Crystal; Space group; Functional; Result
MnPtCu2; I-4m2; r²SCAN; "energy above hull 44 meV/atom; cohesive energy 4.51 eV/atom; states at Fermi level 0.24 per eV per atom; unenhanced Sommerfeld coefficient 2.28 mJ/(mol K²); density 11.88 g/cm³; formation energy with spin-orbit coupling -0.324 eV/atom"
Sc3Pt2Zn9; Immm; r²SCAN; "energy above hull 58 meV/atom; cohesive energy 3.13 eV/atom; states at Fermi level 0.43 per eV per atom; unenhanced Sommerfeld coefficient 14.1 mJ/(mol K²); density 8.24 g/cm³; formation energy with spin-orbit coupling -0.507 eV/atom"
Sr3Au4Zn2; C2/m; r²SCAN; "energy above hull 0.0 meV/atom; cohesive energy 3.14 eV/atom; states at Fermi level 0.46 per eV per atom; unenhanced Sommerfeld coefficient 9.72 mJ/(mol K²); density 8.89 g/cm³; formation energy with spin-orbit coupling -0.694 eV/atom"
YAu; Pnma; r²SCAN; "energy above hull 10 meV/atom; cohesive energy 4.72 eV/atom; states at Fermi level 0.85 per eV per atom; unenhanced Sommerfeld coefficient 3.98 mJ/(mol K²); density 9.97 g/cm³; formation energy with spin-orbit coupling -0.989 eV/atom"
La4Bi2AsTe; P2/m; r2SCAN+rVV10; "energy above hull 31 meV/atom; cohesive energy 5.03 eV/atom; states at Fermi level 0.30 per eV per atom; unenhanced Sommerfeld coefficient 5.68 mJ/(mol K²); density 7.21 g/cm³; formation energy with spin-orbit coupling -1.572 eV/atom"
Pd13In3; Amm2; r²SCAN; "energy above hull 35 meV/atom; cohesive energy 4.13 eV/atom; states at Fermi level 0.55 per eV per atom; unenhanced Sommerfeld coefficient 20.5 mJ/(mol K²); density 11.39 g/cm³"
V3Fe5; Cmmm; r²SCAN; "energy above hull 47 meV/atom; cohesive energy 4.74 eV/atom; states at Fermi level 0.61 per eV per atom; unenhanced Sommerfeld coefficient 11.44 mJ/(mol K²); density 7.28 g/cm³"
CaZn4Sn3; P4/mmm; r²SCAN; "energy above hull 138 meV/atom; cohesive energy 2.33 eV/atom; states at Fermi level 0.30 per eV per atom; unenhanced Sommerfeld coefficient 5.76 mJ/(mol K²); density 5.96 g/cm³; formation energy with spin-orbit coupling -0.114 eV/atom"
Mn5Pd6Cu; Immm; r²SCAN; "energy above hull 0.0 meV/atom; cohesive energy 4.22 eV/atom; states at Fermi level 0.18 per eV per atom; unenhanced Sommerfeld coefficient 5.0 mJ/(mol K²); density 9.34 g/cm³"
Pt2PdAl; Fmmm; r²SCAN; "energy above hull 3 meV/atom; cohesive energy 5.47 eV/atom; states at Fermi level 0.52 per eV per atom; unenhanced Sommerfeld coefficient 4.92 mJ/(mol K²); density 14.82 g/cm³; formation energy with spin-orbit coupling -0.686 eV/atom"
CrAg3Au12; P4/mmm; r²SCAN; "energy above hull 7 meV/atom; cohesive energy 3.38 eV/atom; states at Fermi level 0.29 per eV per atom; unenhanced Sommerfeld coefficient 10.9 mJ/(mol K²); density 16.4 g/cm³; formation energy with spin-orbit coupling -0.063 eV/atom"
AuGaTe3; P-1; r2SCAN+rVV10; "energy above hull 81 meV/atom; cohesive energy 3.02 eV/atom; states at Fermi level 0.04 per eV per atom; unenhanced Sommerfeld coefficient 0.45 mJ/(mol K²); density 7.19 g/cm³; formation energy with spin-orbit coupling -0.143 eV/atom"
Sr3Pd3In8; Immm; r²SCAN; "energy above hull 43 meV/atom; cohesive energy 3.23 eV/atom; states at Fermi level 0.32 per eV per atom; unenhanced Sommerfeld coefficient 10.6 mJ/(mol K²); density 7.07 g/cm³"
NaU2Se6; Immm; r2SCAN+rVV10; "energy above hull 7 meV/atom; cohesive energy 4.57 eV/atom; states at Fermi level 0.12 per eV per atom; unenhanced Sommerfeld coefficient 2.61 mJ/(mol K²); density 7.08 g/cm³; formation energy with spin-orbit coupling -1.308 eV/atom"
NiRh2PtAl4; R-3m; r²SCAN; "energy above hull 70 meV/atom; cohesive energy 5.41 eV/atom; states at Fermi level 0.59 per eV per atom; unenhanced Sommerfeld coefficient 11.12 mJ/(mol K²); density 8.92 g/cm³; formation energy with spin-orbit coupling -0.951 eV/atom"
Ca4AuAl; P21/m; r²SCAN; "energy above hull 75 meV/atom; cohesive energy 2.92 eV/atom; states at Fermi level 0.68 per eV per atom; unenhanced Sommerfeld coefficient 9.60 mJ/(mol K²); density 3.54 g/cm³; formation energy with spin-orbit coupling -0.368 eV/atom"
RbSrRu2O8; C2/m; r²SCAN; "energy above hull 69 meV/atom; cohesive energy 4.61 eV/atom; states at Fermi level 0.44 per eV per atom; unenhanced Sommerfeld coefficient 12.4 mJ/(mol K²); density 3.72 g/cm³"
CaCuSi3; I4mm; r²SCAN; "energy above hull 100 meV/atom; cohesive energy 4.27 eV/atom; states at Fermi level 0.18 per eV per atom; unenhanced Sommerfeld coefficient 2.10 mJ/(mol K²); density 3.71 g/cm³"
TiCuZn11; C2/m; r²SCAN; "energy above hull 22 meV/atom; cohesive energy 2.00 eV/atom; states at Fermi level 0.23 per eV per atom; unenhanced Sommerfeld coefficient 7.2 mJ/(mol K²); density 7.52 g/cm³"
Ag5Au4Zn; P-1; r²SCAN; "energy above hull 19 meV/atom; cohesive energy 3.04 eV/atom; states at Fermi level 0.26 per eV per atom; unenhanced Sommerfeld coefficient 6.2 mJ/(mol K²); density 13.57 g/cm³; formation energy with spin-orbit coupling -0.085 eV/atom"
Sc2IrCuAl4; Amm2; r²SCAN; "energy above hull 17 meV/atom; cohesive energy 4.90 eV/atom; states at Fermi level 0.38 per eV per atom; unenhanced Sommerfeld coefficient 7.20 mJ/(mol K²); density 5.64 g/cm³; formation energy with spin-orbit coupling -0.720 eV/atom"
TiNbMoZn; P4mm; r²SCAN; "energy above hull 37 meV/atom; cohesive energy 4.71 eV/atom; states at Fermi level 0.86 per eV per atom; unenhanced Sommerfeld coefficient 8.16 mJ/(mol K²); density 7.83 g/cm³"
HfNi5P4; Immm; r²SCAN; "energy above hull 75 meV/atom; cohesive energy 4.97 eV/atom; states at Fermi level 0.49 per eV per atom; unenhanced Sommerfeld coefficient 11.6 mJ/(mol K²); density 7.38 g/cm³; formation energy with spin-orbit coupling -0.656 eV/atom"
ordered Mg0.25Zn0.75Ag; Pmm2; r²SCAN; "energy above hull 53 meV/atom; cohesive energy 2.24 eV/atom; states at Fermi level 0.26 per eV per atom; unenhanced Sommerfeld coefficient 1.20 mJ/(mol K²); density 8.33 g/cm³"
Pt2AuB; R3m; r²SCAN; "energy above hull 100 meV/atom; cohesive energy 5.36 eV/atom; states at Fermi level 0.28 per eV per atom; unenhanced Sommerfeld coefficient 2.60 mJ/(mol K²); density 17.14 g/cm³; formation energy with spin-orbit coupling -0.085 eV/atom"
Sc5Se5S2; C2/m; r²SCAN; "energy above hull 74 meV/atom; cohesive energy 5.19 eV/atom; states at Fermi level 0.20 per eV per atom; unenhanced Sommerfeld coefficient 5.8 mJ/(mol K²); density 4.44 g/cm³"
TaPt8; I4/mmm; r²SCAN; "energy above hull 0.0 meV/atom; cohesive energy 6.38 eV/atom; states at Fermi level 0.86 per eV per atom; unenhanced Sommerfeld coefficient 18.27 mJ/(mol K²); density 20.85 g/cm³; formation energy with spin-orbit coupling -0.425 eV/atom"
Hf4NiPt3; Pm; r²SCAN; "energy above hull 29 meV/atom; cohesive energy 6.90 eV/atom; states at Fermi level 0.64 per eV per atom; unenhanced Sommerfeld coefficient 12.08 mJ/(mol K²); density 15.61 g/cm³; formation energy with spin-orbit coupling -1.017 eV/atom"
TiCoPdSn; I-4m2; r²SCAN; "energy above hull 94 meV/atom; cohesive energy 4.60 eV/atom; states at Fermi level 0.39 per eV per atom; unenhanced Sommerfeld coefficient 3.72 mJ/(mol K²); density 8.94 g/cm³; formation energy with spin-orbit coupling -0.406 eV/atom"
Mn6(P3O10)(P2O7)2; P21/m; r2SCAN+U; "energy above hull 3 meV/atom; states at Fermi level 0.16 per eV per atom; unenhanced Sommerfeld coefficient 13.7 mJ/(mol K²); density 3.48 g/cm³"
RhGa5; I4/mcm; r²SCAN; "energy above hull 1 meV/atom; cohesive energy 3.59 eV/atom; states at Fermi level 0.37 per eV per atom; unenhanced Sommerfeld coefficient 5.28 mJ/(mol K²); density 7.49 g/cm³"
Zr3Ir4; R-3; r²SCAN; "energy above hull 75 meV/atom; cohesive energy 7.36 eV/atom; states at Fermi level 0.65 per eV per atom; unenhanced Sommerfeld coefficient 10.71 mJ/(mol K²); density 14.25 g/cm³; formation energy with spin-orbit coupling -0.831 eV/atom"